Calculations on La2MgCBi (space group P4/mmm, tetragonal) with r2SCAN+rVV10 (remark: metallic, and in good metals electrons carry most of the heat) yield a Pugh's ratio B/G of 1.55, a v_l of 4.36 km/s, a transverse speed of sound of 2.57 km/s, an average sound velocity of 2.84 km/s, a characteristic Debye temperature Θ of 289 K and a theoretical minimum κ_L of 0.61 W/mK.
With r2SCAN, we obtain for Zn8Au3Y3 (space group C2/m, monoclinic) a mean Bader basin volume V_Bader of Y of 15.8 Å^3, a mean Bader basin volume V_Bader of Au of 25.6 Å^3 and a mean Bader basin volume V_Bader of Zn of 16.1 Å^3.
With r2SCAN+rVV10, we obtain for Ag2BaGeTe4 (space group I222, orthorhombic) a DOS at the Fermi level (SOC included) of 0.04 per eV per atom.
With HSE06, we obtain for ScY2BN4 (space group I-4m2, tetragonal) a calculated smallest direct gap of 0.562 eV.
With r2SCAN+rVV10 shifted to the HSE06 gap, we obtain for LaZnAsSe (space group R-3m) a calculated onset energy in excess of the band gap E_g of 0.78 eV, a direct absorption edge (α = 10 μm⁻¹) of 2.41 eV, a direct contribution to the absorption coefficient at 589 nm of 3.6 per μm and an ideal PCE at 0.5 μm absorber thickness (direct transitions only) of 14.3 %.
Calculations on RhMg3Sc4 (space group P4/mmm, tetragonal) with r2SCAN yield a volume-normalised absorption cross-section of a small spherical particle in water over 400–700 nm of 24 μm²/μm³ and a volume-normalised absorption cross-section of a small spherical particle in water over 700–1350 nm of 7.3 μm²/μm³.
Calculations on the (0 1 0) surface plane of MgP4 (space group P2_1/c, monoclinic) (top layer P, then P, from the bulk band edges) with r2SCAN yield a surface electron affinity of 4.42 eV.
Calculations on FeK2O3 (space group C2/c, monoclinic) with r2SCAN yield a lowest magnon velocity of 2.4 km/s.